1. CaAlAs (Pnma): DFT (r2SCAN) E$_{hull}$ 84 meV atom⁻¹, E$_{coh}$ 3.75 eV atom⁻¹, density of states at the Fermi energy 0.08 per eV per atom, γ$_{bare}$ 0.57 mJ/(mol K²), mass density 3.31 g/cm^3
2. orthorhombic iron chromium fluoride (FeCr$_4$F$_{12}$) (Immm, orthorhombic): r²SCAN+U E$_{hull}$ 96 meV atom⁻¹, density of states at the Fermi energy 0.20 per eV per atom, γ$_{bare}$ 8.0 mJ/(mol K²), mass density 3.65 g/cm^3
3. orthorhombic intermetallic SmRhIn$_2$ (Cmcm, orthorhombic): DFT (r2SCAN) E$_{hull}$ 0.0 meV atom⁻¹, density of states at the Fermi energy 0.53 per eV per atom, γ$_{bare}$ 5.04 mJ/(mol K²), mass density 9.07 g/cm^3
4. rhombohedral intermetallic La$_5$Al$_9$ (R$\bar{3}$m, rhombohedral): DFT (r2SCAN) E$_{hull}$ 18 meV atom⁻¹, E$_{coh}$ 4.23 eV atom⁻¹, density of states at the Fermi energy 0.67 per eV per atom, γ$_{bare}$ 22.1 mJ/(mol K²), mass density 4.71 g/cm^3
5. cubic intermetallic Zr$_6$CuAu (Pm$\bar{3}$, cubic): DFT (r2SCAN) E$_{hull}$ 63 meV atom⁻¹, E$_{coh}$ 5.36 eV atom⁻¹, density of states at the Fermi energy 1.18 per eV per atom, γ$_{bare}$ 22.32 mJ/(mol K²), mass density 8.17 g/cm^3, formation energy E$_f$ calculated with spin–orbit coupling (SOC) -0.189 eV atom⁻¹
6. orthorhombic titanium silicide (Ti$_2$Si) (Pnma, orthorhombic): DFT (r2SCAN) E$_{hull}$ 55 meV atom⁻¹, E$_{coh}$ 5.34 eV atom⁻¹, density of states at the Fermi energy 0.57 per eV per atom, γ$_{bare}$ 4.05 mJ/(mol K²), mass density 4.33 g/cm^3
7. tetragonal intermetallic MnCo$_4$ (I4/m, tetragonal): DFT (r2SCAN) E$_{hull}$ 106 meV atom⁻¹, E$_{coh}$ 4.41 eV atom⁻¹, density of states at the Fermi energy 0.67 per eV per atom, γ$_{bare}$ 7.90 mJ/(mol K²), mass density 8.43 g/cm^3
8. Pr3Zn11 (Immm): DFT (r2SCAN) E$_{hull}$ 18 meV atom⁻¹, density of states at the Fermi energy 0.45 per eV per atom, γ$_{bare}$ 14.8 mJ/(mol K²), mass density 7.24 g/cm^3
9. La2Cu4ZnGe3 (P-4m2): DFT (r2SCAN) E$_{hull}$ 16 meV atom⁻¹, E$_{coh}$ 4.19 eV atom⁻¹, density of states at the Fermi energy 0.39 per eV per atom, γ$_{bare}$ 9.3 mJ/(mol K²), mass density 7.53 g/cm^3
10. orthorhombic dysprosium iron carbide (DyFeC$_2$) (Amm2, orthorhombic): DFT (r2SCAN) E$_{hull}$ 20 meV atom⁻¹, density of states at the Fermi energy 0.14 per eV per atom, γ$_{bare}$ 1.36 mJ/(mol K²), mass density 8.16 g/cm^3, total magnetic moment μ$_{tot}$ excluding 4f electrons 0.00 μB per formula unit
11. orthorhombic intermetallic Sr$_2$IrAuIn$_4$ (Amm2, orthorhombic): DFT (r2SCAN) E$_{hull}$ 6 meV atom⁻¹, E$_{coh}$ 3.55 eV atom⁻¹, density of states at the Fermi energy 0.45 per eV per atom, γ$_{bare}$ 8.48 mJ/(mol K²), mass density 8.49 g/cm^3, formation energy E$_f$ calculated with spin–orbit coupling (SOC) -0.589 eV atom⁻¹
12. rhombohedral intermetallic SrRhCuZn (R3m, rhombohedral): DFT (r2SCAN) E$_{hull}$ 12 meV atom⁻¹, E$_{coh}$ 3.46 eV atom⁻¹, density of states at the Fermi energy 0.37 per eV per atom, γ$_{bare}$ 3.52 mJ/(mol K²), mass density 6.32 g/cm^3
13. monoclinic rubidium potassium mercury oxide (Rb$_2$K$_6$Hg$_3$O) (C2/m, monoclinic): DFT (r2SCAN) E$_{hull}$ 68 meV atom⁻¹, E$_{coh}$ 1.26 eV atom⁻¹, density of states at the Fermi energy 0.56 per eV per atom, γ$_{bare}$ 15.7 mJ/(mol K²), mass density 3.06 g/cm^3, formation energy E$_f$ calculated with spin–orbit coupling (SOC) -0.366 eV atom⁻¹
14. Sc4Ti2Si3C3 (C2/c): DFT (r2SCAN) E$_{hull}$ 83 meV atom⁻¹, E$_{coh}$ 5.97 eV atom⁻¹, density of states at the Fermi energy 0.52 per eV per atom, γ$_{bare}$ 14.6 mJ/(mol K²), mass density 3.63 g/cm^3
15. orthorhombic intermetallic V$_2$RhPd$_5$ (Pbam, orthorhombic): DFT (r2SCAN) E$_{hull}$ 31 meV atom⁻¹, E$_{coh}$ 4.68 eV atom⁻¹, density of states at the Fermi energy 0.85 per eV per atom, γ$_{bare}$ 16.00 mJ/(mol K²), mass density 10.64 g/cm^3
16. rhombohedral indium tin antimonide (InSnSb$_2$) (R$\bar{3}$m, rhombohedral): r²SCAN+rVV10 E$_{hull}$ 73 meV atom⁻¹, E$_{coh}$ 2.96 eV atom⁻¹, density of states at the Fermi energy 0.53 per eV per atom, γ$_{bare}$ 5.04 mJ/(mol K²), mass density 7.05 g/cm^3, formation energy E$_f$ calculated with spin–orbit coupling (SOC) -0.036 eV atom⁻¹